ZnHg4Se5 (R3m) was studied in PET-OMat-S (machine-learned potential), where its conventional cell volume (hexagonal axes) equals 880.2 Å³ and its number of formula units Z equals 3.
Zr2HfCN2 (Immm) was studied in GAM, where its conventional cell volume (12 atoms) equals 147.8 Å³.